Computed values

We ran r²SCAN on Ni<sub>4</sub>SrP<sub>2</sub> [R-3m] and found that its mean Bader charge on strontium atoms is 1.36 e, its mean Bader charge on nickel atoms is 0.04 e and its mean Bader charge on phosphorus atoms is -0.75 e.
When GaPSe3S [P1] is calculated with r2SCAN+rVV10, the mean Bader charge on gallium atoms is 1.11 e, the mean Bader charge on phosphorus atoms is 0.77 e, the mean Bader charge on selenium atoms is -0.39 e and the mean Bader charge on sulfur atoms is -0.71 e.
When ZrNa<sub>2</sub>Rb<sub>2</sub>Te<sub>4</sub> [C222] is calculated with r2SCAN+rVV10, the mean Bader charge on rubidium atoms is 0.83 e, the mean Bader charge on sodium atoms is 0.81 e, the mean Bader charge on zirconium atoms is 1.66 e and the mean Bader charge on tellurium atoms is -1.24 e.
We ran r2SCAN+rVV10 on In<sub>2</sub>Pt<sub>3</sub>PdTe<sub>6</sub> [P-3m1] and found that its mean Bader charge on palladium atoms is -0.13 e, its mean Bader charge on platinum atoms is -0.63 e, its mean Bader charge on indium atoms is 0.73 e and its mean Bader charge on tellurium atoms is 0.09 e.
When Al<sub>8</sub>PtY<sub>2</sub> [P4/mmm] is calculated with r²SCAN, the mean Bader charge on yttrium atoms is 1.29 e, the mean Bader charge on platinum atoms is -4.62 e and the mean Bader charge on aluminum atoms is 0.26 e.
When WTiBiO<sub>6</sub> [C2] is calculated with r2SCAN+U, the mean Bader charge on bismuth atoms is 2.11 e, the mean Bader charge on titanium atoms is 2.38 e, the mean Bader charge on tungsten atoms is 2.87 e and the mean Bader charge on oxygen atoms is -1.23 e.
We ran r²SCAN on AlZnCoTi [F-43m] and found that its mean Bader charge on titanium atoms is 1.26 e, its mean Bader charge on cobalt atoms is -1.73 e, its mean Bader charge on zinc atoms is -0.93 e and its mean Bader charge on aluminum atoms is 1.39 e.
When TcLa<sub>6</sub>I<sub>10</sub> [P-1] is calculated with r2SCAN+rVV10, the mean Bader charge on lanthanum atoms is 1.51 e, the mean Bader charge on technetium atoms is -2.21 e and the mean Bader charge on iodine atoms is -0.69 e.
When C<sub>6</sub>H<sub>15</sub>Cl<sub>3</sub>N<sub>3</sub>P<sub>3</sub> [P-1] is calculated with r2SCAN+rVV10, the mean Bader charge on carbon atoms is 0.14 e, the mean Bader charge on hydrogen atoms is 0.03 e, the mean Bader charge on phosphorus atoms is 1.96 e, the mean Bader charge on nitrogen atoms is -1.85 e and the mean Bader charge on chlorine atoms is -0.56 e.
When RuNi<sub>2</sub>Cr [Pmmn] is calculated with r²SCAN, the mean Bader charge on chromium atoms is 0.86 e, the mean Bader charge on nickel atoms is -0.23 e and the mean Bader charge on ruthenium atoms is -0.39 e.
When PdLa<sub>3</sub>C [C2/m] is calculated with r²SCAN, the mean Bader charge on lanthanum atoms is 1.18 e, the mean Bader charge on palladium atoms is -1.56 e and the mean Bader charge on carbon atoms is -1.99 e.
We ran r2SCAN+rVV10 on C<sub>4</sub>H<sub>12</sub>Cl<sub>4</sub>S<sub>2</sub>Sn [P2<sub>1</sub>/c] and found that its mean Bader charge on tin atoms is 1.98 e, its mean Bader charge on carbon atoms is -0.16 e, its mean Bader charge on hydrogen atoms is 0.09 e, its mean Bader charge on sulfur atoms is 0.00 e and its mean Bader charge on chlorine atoms is -0.62 e.
When WNbTa<sub>14</sub> [Cmmm] is calculated with r²SCAN, the mean Bader charge on tantalum atoms is 0.06 e, the mean Bader charge on niobium atoms is 0.18 e and the mean Bader charge on tungsten atoms is -1.00 e.
When Cs3Cd2Br5Cl2 [I4/mmm] is calculated with r2SCAN+rVV10, the mean Bader charge on cesium atoms is 0.87 e, the mean Bader charge on cadmium atoms is 1.12 e, the mean Bader charge on bromine atoms is -0.66 e and the mean Bader charge on chlorine atoms is -0.76 e.
When LaCo3Zn2 [P6/mmm] is calculated with r²SCAN, the mean Bader charge on lanthanum atoms is 1.42 e, the mean Bader charge on cobalt atoms is -0.32 e and the mean Bader charge on zinc atoms is -0.23 e.
We ran r²SCAN on PdNi<sub>2</sub>Mo [P4/mmm] and found that its mean Bader charge on molybdenum atoms is 0.54 e, its mean Bader charge on nickel atoms is -0.14 e and its mean Bader charge on palladium atoms is -0.25 e.
When Ga<sub>2</sub>InRhSc<sub>3</sub>Ge<sub>2</sub> [Amm2] is calculated with r²SCAN, the mean Bader charge on scandium atoms is 1.52 e, the mean Bader charge on rhodium atoms is -1.42 e, the mean Bader charge on indium atoms is -0.05 e, the mean Bader charge on gallium atoms is -0.02 e and the mean Bader charge on germanium atoms is -1.53 e.
We ran r²SCAN on Pt<sub>2</sub>MgSi<sub>2</sub> [C2/m] and found that its mean Bader charge on magnesium atoms is 1.64 e, its mean Bader charge on platinum atoms is -1.57 e and its mean Bader charge on silicon atoms is 0.75 e.
When Zn<sub>2</sub>BaAs<sub>2</sub> [P-3m1] is calculated with r²SCAN, the mean Bader charge on barium atoms is 1.31 e, the mean Bader charge on zinc atoms is 0.55 e and the mean Bader charge on arsenic atoms is -1.20 e.
When C<sub>10</sub>H<sub>14</sub>Br<sub>2</sub>Ru [P-1] is calculated with r2SCAN+rVV10, the mean Bader charge on ruthenium atoms is 0.85 e, the mean Bader charge on carbon atoms is -0.05 e, the mean Bader charge on hydrogen atoms is 0.05 e and the mean Bader charge on bromine atoms is -0.51 e.
When MgAg7In4 [P-1] is calculated with r²SCAN, the mean Bader charge on magnesium atoms is 1.53 e, the mean Bader charge on silver atoms is -0.31 e and the mean Bader charge on indium atoms is 0.16 e.
When Bi<sub>2</sub>AgK<sub>2</sub>Cs<sub>3</sub> [R-3m] is calculated with r2SCAN+rVV10, the mean Bader charge on cesium atoms is 0.65 e, the mean Bader charge on potassium atoms is 0.72 e, the mean Bader charge on silver atoms is -0.44 e and the mean Bader charge on bismuth atoms is -1.48 e.
When C<sub>14</sub>H<sub>10</sub>O<sub>2</sub> [P-1] is calculated with r2SCAN+rVV10, the mean Bader charge on carbon atoms is 0.12 e, the mean Bader charge on hydrogen atoms is 0.07 e and the mean Bader charge on oxygen atoms is -1.20 e.
When Cs2NaAg3F12 [R-3] is calculated with r²SCAN, the mean Bader charge on cesium atoms is 0.95 e, the mean Bader charge on sodium atoms is 0.91 e, the mean Bader charge on silver atoms is 1.52 e and the mean Bader charge on fluorine atoms is -0.62 e.
We ran r²SCAN on Bi<sub>2</sub>Fe [I4/mcm] and found that its mean Bader charge on iron atoms is 0.20 e and its mean Bader charge on bismuth atoms is -0.10 e.
When Cs<sub>3</sub>In<sub>3</sub>P<sub>4</sub>O<sub>16</sub> [C2/c] is calculated with r²SCAN, the mean Bader charge on cesium atoms is 0.90 e, the mean Bader charge on indium atoms is 2.10 e, the mean Bader charge on phosphorus atoms is 3.87 e and the mean Bader charge on oxygen atoms is -1.53 e.
When Sn<sub>2</sub>Au [Pbca] is calculated with r²SCAN, the mean Bader charge on gold atoms is -0.91 e and the mean Bader charge on tin atoms is 0.46 e.
When Au<sub>5</sub>Rh [Amm2] is calculated with r²SCAN, the mean Bader charge on rhodium atoms is 0.15 e and the mean Bader charge on gold atoms is -0.03 e.
When Al<sub>6</sub>Pd<sub>5</sub>Sr<sub>3</sub> [Pmmn] is calculated with r²SCAN, the mean Bader charge on strontium atoms is 1.37 e, the mean Bader charge on palladium atoms is -2.29 e and the mean Bader charge on aluminum atoms is 1.23 e.
We ran r2SCAN+rVV10 on CuNiFeTe3 [P21/m] and found that its mean Bader charge on copper atoms is 0.16 e, its mean Bader charge on nickel atoms is -0.11 e, its mean Bader charge on iron atoms is 0.69 e and its mean Bader charge on tellurium atoms is -0.25 e.
We ran r²SCAN on Ni<sub>12</sub>SrSi<sub>6</sub> [R-3m] and found that its mean Bader charge on strontium atoms is 1.43 e, its mean Bader charge on nickel atoms is -0.38 e and its mean Bader charge on silicon atoms is 0.53 e.
We ran r2SCAN+U on CuPb<sub>2</sub>Li<sub>2</sub>B<sub>4</sub>O<sub>10</sub> [C2/c] and found that its mean Bader charge on lithium atoms is 0.90 e, its mean Bader charge on lead atoms is 1.40 e, its mean Bader charge on copper atoms is 1.23 e, its mean Bader charge on boron atoms is 2.41 e and its mean Bader charge on oxygen atoms is -1.55 e.